r²SCAN gives BaAuGe3 (space group I4mm, no. 107) an energy above hull of 11 meV/atom, a cohesive energy of 3.89 eV/atom, a states at Fermi level of 0.23 per eV per atom, an unenhanced Sommerfeld coefficient of 2.70 mJ/(mol K²), a density of 8.06 g/cm³ and a formation energy with spin-orbit coupling of -0.488 eV/atom.
r²SCAN gives CrMnRuGe (space group F-43m, no. 216) an energy above hull of 0.0 meV/atom, a cohesive energy of 4.48 eV/atom, a states at Fermi level of 0.47 per eV per atom, an unenhanced Sommerfeld coefficient of 4.44 mJ/(mol K²) and a density of 8.63 g/cm³.
r²SCAN gives CuAu6Al2 (space group Fmmm) an energy above hull of 1 meV/atom, a cohesive energy of 3.75 eV/atom, a states at Fermi level of 0.27 per eV per atom, an unenhanced Sommerfeld coefficient of 5.76 mJ/(mol K²), a density of 14.85 g/cm³ and a formation energy with spin-orbit coupling of -0.247 eV/atom.
r2SCAN+rVV10 predicts that Ba7Bi3N2 (space group Cmmm, no. 65) has an energy above hull of 98 meV/atom, a cohesive energy of 3.74 eV/atom, a states at Fermi level of 0.34 per eV per atom, an unenhanced Sommerfeld coefficient of 9.7 mJ/(mol K²), a density of 6.50 g/cm³ and a formation energy with spin-orbit coupling of -0.999 eV/atom.
r²SCAN predicts that UFeGa (space group P-62m, no. 189) has an energy above hull of 132 meV/atom, a cohesive energy of 4.46 eV/atom, a states at Fermi level of 1.17 per eV per atom, an unenhanced Sommerfeld coefficient of 8.31 mJ/(mol K²), a density of 11.7 g/cm³ and a formation energy with spin-orbit coupling of -0.160 eV/atom.
r²SCAN gives Nb6CoGa2 (space group P-62m) an energy above hull of 30 meV/atom, a cohesive energy of 5.69 eV/atom, a states at Fermi level of 0.57 per eV per atom, an unenhanced Sommerfeld coefficient of 12.15 mJ/(mol K²) and a density of 8.38 g/cm³.
r²SCAN predicts that CaMg2AgIn4 (space group R-3m, no. 166) has an energy above hull of 127 meV/atom, a cohesive energy of 2.44 eV/atom, a states at Fermi level of 0.43 per eV per atom, an unenhanced Sommerfeld coefficient of 8.00 mJ/(mol K²) and a density of 5.71 g/cm³.
r²SCAN gives Na2SrInF8 (space group Pmmm, no. 47) an energy above hull of 82 meV/atom, a cohesive energy of 4.05 eV/atom, a states at Fermi level of 0.33 per eV per atom, an unenhanced Sommerfeld coefficient of 9.4 mJ/(mol K²) and a density of 4.10 g/cm³.
r²SCAN predicts that Ca2CuGa3 (space group Pmm2) has an energy above hull of 18 meV/atom, a cohesive energy of 3.24 eV/atom, a states at Fermi level of 0.40 per eV per atom, an unenhanced Sommerfeld coefficient of 5.70 mJ/(mol K²) and a density of 4.65 g/cm³.
r²SCAN gives Ca2Ni3Sn2 (space group Pmma, no. 51) an energy above hull of 30 meV/atom, a cohesive energy of 3.92 eV/atom, a states at Fermi level of 0.56 per eV per atom, an unenhanced Sommerfeld coefficient of 9.24 mJ/(mol K²), a density of 5.71 g/cm³ and a formation energy with spin-orbit coupling of -0.401 eV/atom.
r²SCAN predicts that SrMg10Zn2 (space group Fmmm, no. 69) has an energy above hull of 20 meV/atom, a cohesive energy of 1.75 eV/atom, a states at Fermi level of 0.37 per eV per atom, an unenhanced Sommerfeld coefficient of 11.3 mJ/(mol K²) and a density of 2.58 g/cm³.
r²SCAN gives NiCuZnGa (space group P4mm, no. 99) an energy above hull of 69 meV/atom, a cohesive energy of 3.41 eV/atom, a states at Fermi level of 0.33 per eV per atom, an unenhanced Sommerfeld coefficient of 3.08 mJ/(mol K²) and a density of 8.72 g/cm³.
r²SCAN predicts that LuNiH4 (space group Cmcm, no. 63) has an energy above hull of 0.0 meV/atom, a cohesive energy of 3.55 eV/atom, a states at Fermi level of 0.13 per eV per atom, an unenhanced Sommerfeld coefficient of 1.86 mJ/(mol K²) and a density of 8.59 g/cm³.
r²SCAN predicts that La3MgC (space group Pm-3m) has an energy above hull of 53 meV/atom, a cohesive energy of 4.35 eV/atom, a states at Fermi level of 1.33 per eV per atom, an unenhanced Sommerfeld coefficient of 15.70 mJ/(mol K²) and a density of 5.04 g/cm³.
r²SCAN predicts that NiRh (space group C2, no. 5) has an energy above hull of 27 meV/atom, a cohesive energy of 5.02 eV/atom, a states at Fermi level of 1.04 per eV per atom, an unenhanced Sommerfeld coefficient of 4.90 mJ/(mol K²) and a density of 10.81 g/cm³.
r²SCAN predicts that tetragonal cerium dicarbide (CeC2) has an energy above hull of 0.0 meV/atom, a cohesive energy of 6.71 eV/atom, a states at Fermi level of 0.66 per eV per atom, an unenhanced Sommerfeld coefficient of 4.65 mJ/(mol K²) and a density of 5.87 g/cm³. As measured, CeC2 (I4/mmm) has a density of 5.47 g/cm³.
r²SCAN predicts that La3Pt2Ga4 (space group C2/m) has an energy above hull of 73 meV/atom, a cohesive energy of 4.78 eV/atom, a states at Fermi level of 0.66 per eV per atom, an unenhanced Sommerfeld coefficient of 13.95 mJ/(mol K²), a density of 8.71 g/cm³ and a formation energy with spin-orbit coupling of -0.943 eV/atom.
r²SCAN gives EuRh(PO4)2 (space group C2/m, no. 12) an energy above hull of 13 meV/atom, a cohesive energy of 5.43 eV/atom, a states at Fermi level of 0.55 per eV per atom, an unenhanced Sommerfeld coefficient of 15.5 mJ/(mol K²) and a density of 5.04 g/cm³.
r²SCAN predicts that Y5Pt2Ag (space group I4/mcm) has an energy above hull of 26 meV/atom, a cohesive energy of 5.16 eV/atom, a states at Fermi level of 0.87 per eV per atom, an unenhanced Sommerfeld coefficient of 16.40 mJ/(mol K²), a density of 7.72 g/cm³ and a formation energy with spin-orbit coupling of -0.801 eV/atom.
r²SCAN gives In5Ga2Sn4 (space group C2/m, no. 12) an energy above hull of 94 meV/atom, a cohesive energy of 2.70 eV/atom, a states at Fermi level of 0.42 per eV per atom, an unenhanced Sommerfeld coefficient of 10.9 mJ/(mol K²), a density of 6.97 g/cm³ and a formation energy with spin-orbit coupling of 0.096 eV/atom.
r²SCAN gives Hf4In5Ga2 (space group P2/m, no. 10) an energy above hull of 90 meV/atom, a cohesive energy of 4.21 eV/atom, a states at Fermi level of 0.35 per eV per atom, an unenhanced Sommerfeld coefficient of 9.1 mJ/(mol K²), a density of 10.44 g/cm³ and a formation energy with spin-orbit coupling of -0.293 eV/atom.
r²SCAN predicts that LaPdAl2Ge (space group I4mm, no. 107) has an energy above hull of 0.0 meV/atom, a cohesive energy of 4.70 eV/atom, a states at Fermi level of 0.26 per eV per atom, an unenhanced Sommerfeld coefficient of 3.10 mJ/(mol K²) and a density of 6.18 g/cm³.
r²SCAN gives Ca5Ge3F (space group I4/mcm) an energy above hull of 0.0 meV/atom, a cohesive energy of 3.87 eV/atom, a states at Fermi level of 0.41 per eV per atom, an unenhanced Sommerfeld coefficient of 8.82 mJ/(mol K²) and a density of 3.36 g/cm³.
r2SCAN+rVV10 predicts that La6P2N (space group P2_1/c, no. 14) has an energy above hull of 44 meV/atom, a cohesive energy of 5.27 eV/atom, a states at Fermi level of 0.72 per eV per atom, an unenhanced Sommerfeld coefficient of 15.30 mJ/(mol K²) and a density of 6.12 g/cm³.
r²SCAN predicts that Y5Sc2 (space group C2/c, no. 15) has an energy above hull of 30 meV/atom, a cohesive energy of 4.06 eV/atom, a states at Fermi level of 0.89 per eV per atom, an unenhanced Sommerfeld coefficient of 14.70 mJ/(mol K²) and a density of 4.07 g/cm³.
r²SCAN predicts that Ca3Cu (space group P4/mmm, no. 123) has an energy above hull of 70 meV/atom, a cohesive energy of 2.53 eV/atom, a states at Fermi level of 0.93 per eV per atom, an unenhanced Sommerfeld coefficient of 8.72 mJ/(mol K²) and a density of 2.40 g/cm³.
r2SCAN+rVV10 predicts that K2AgI4 (space group P2_1/m, no. 11) has an energy above hull of 36 meV/atom, a cohesive energy of 2.56 eV/atom, a states at Fermi level of 0.09 per eV per atom, an unenhanced Sommerfeld coefficient of 1.54 mJ/(mol K²), a density of 4.32 g/cm³ and a formation energy with spin-orbit coupling of -1.006 eV/atom.
r²SCAN predicts that Ni3Cu2Ga2 (space group C2/m, no. 12) has an energy above hull of 69 meV/atom, a cohesive energy of 4.11 eV/atom, a states at Fermi level of 0.49 per eV per atom, an unenhanced Sommerfeld coefficient of 8.05 mJ/(mol K²) and a density of 8.99 g/cm³.
r2SCAN+rVV10 gives Sc3Bi2Sb (space group Immm, no. 71) an energy above hull of 8 meV/atom, a cohesive energy of 4.37 eV/atom, a states at Fermi level of 0.16 per eV per atom, an unenhanced Sommerfeld coefficient of 2.22 mJ/(mol K²), a density of 7.12 g/cm³ and a formation energy with spin-orbit coupling of -0.936 eV/atom.
r²SCAN gives La8Rh5Ag (space group I-4) an energy above hull of 4 meV/atom, a cohesive energy of 5.05 eV/atom, a states at Fermi level of 0.28 per eV per atom, an unenhanced Sommerfeld coefficient of 9.2 mJ/(mol K²) and a density of 7.69 g/cm³.
r²SCAN gives Ba3Zn2Sn2 (space group C2/m, no. 12) an energy above hull of 90 meV/atom, a cohesive energy of 2.77 eV/atom, a states at Fermi level of 0.50 per eV per atom, an unenhanced Sommerfeld coefficient of 8.33 mJ/(mol K²), a density of 5.27 g/cm³ and a formation energy with spin-orbit coupling of -0.542 eV/atom.
r²SCAN predicts that NbIr5Al4 (space group P4/mmm, no. 123) has an energy above hull of 0.0 meV/atom, a cohesive energy of 6.63 eV/atom, a states at Fermi level of 0.18 per eV per atom, an unenhanced Sommerfeld coefficient of 4.3 mJ/(mol K²), a density of 13.9 g/cm³ and a formation energy with spin-orbit coupling of -0.963 eV/atom.